Computed values

We ran PBEsol+DMFT on a (100)-oriented surface of Au₄Ti₃ (I4/mmm) (5.0 Å film) and found that its electronic heat capacity coefficient γ is 46.536 mJ/(mol K²).